crystal; symmetry; functional; remark; result
NbUO5; P2_1/c, No. 14; DFT (r2SCAN); -; volume of the unit cell (Z = 4) 444.9 Å³
Ir5Ni5Ba6Rb4O30; P-3m1, No. 164; DFT (r2SCAN); -; "volume of the unit cell 677.5 Å³; number of formula units Z 1; volume per atom 13.55 Å³"
GeZrO3; Pm-3m, No. 221; hybrid DFT (HSE06); -; "volume of the unit cell 68.69 Å³; number of formula units Z 1"
3C-SiC; F-43m; DFT (PBE); -; "volume of the unit cell 84.40 Å³; number of formula units Z 4"
KRhTe2; P-3m1; DFT (PBEsol); -; volume of the unit cell (4 atoms) 110.3 Å³
tellurium tetrafluoride; P2_12_12_1, No. 19; r2SCAN+D4; -; "volume of the unit cell 294.6 Å³; number of formula units Z 4; volume per atom 14.73 Å³"
HgP2; P6_3/mmc, No. 194; HISS+SOC; doubtful: it relaxed to a cell whose proportions differ from the given one's by over 8%; "volume of the unit cell 140.1 Å³; number of formula units Z 2"
AlSc2N3; P-3m1, No. 164; DFT (PBE); -; volume of the unit cell (Z = 1) 62.91 Å³
Ta2S5; Pmmn; DFT (PBEsol); -; "volume of the unit cell 357.2 Å³; number of atoms in the cell 14"
Pt2Mn3Re3; P-6m2, No. 187; DFT (PBEsol); -; "volume of the unit cell 105.8 Å³; number of atoms in the cell 8"
SnTiSr2O6; P4/mmm, No. 123; DFT (PBEsol); -; "volume of the unit cell 126.4 Å³; number of formula units Z 1"
Rh2MoV5; Amm2, No. 38; DFT (r2SCAN); -; volume of the unit cell (Z = 2) 217.4 Å³